Simulation summary

Compound, Symmetry, Method, Result
Nb₅Ta₄, #164, r²SCAN, states at Fermi level with spin-orbit coupling 1.27 per eV per atom; cohesive energy with spin-orbit coupling 6.87 eV/atom
Ir₂RuCo, #139, r²SCAN, states at Fermi level with spin-orbit coupling 1.10 per eV per atom; cohesive energy with spin-orbit coupling 5.84 eV/atom
FeAu5, P-62m, r²SCAN, states at Fermi level with spin-orbit coupling 0.38 per eV per atom
Ti2PtGe2, C2/m, r²SCAN, states at Fermi level with spin-orbit coupling 0.53 per eV per atom
Ir₆V₇, #166, r²SCAN, states at Fermi level with spin-orbit coupling 0.75 per eV per atom; cohesive energy with spin-orbit coupling 5.79 eV/atom
Rh6IrPd, C2/m, r²SCAN, states at Fermi level with spin-orbit coupling 1.21 per eV per atom
SnRhNi, #129, r²SCAN, states at Fermi level with spin-orbit coupling 0.76 per eV per atom
Bi₃SnY₈Te₄, #166, r2SCAN+rVV10, states at Fermi level with spin-orbit coupling 0.36 per eV per atom
Au₃Cu₄, #139, r²SCAN, states at Fermi level with spin-orbit coupling 0.29 per eV per atom
Zn₁₁PtCa, #12, r²SCAN, states at Fermi level with spin-orbit coupling 0.30 per eV per atom; cohesive energy with spin-orbit coupling 2.06 eV/atom
Ga₅PtRu₄, #123, r²SCAN, states at Fermi level with spin-orbit coupling 0.64 per eV per atom
ZnAu₆Ca, #123, r²SCAN, states at Fermi level with spin-orbit coupling 0.34 per eV per atom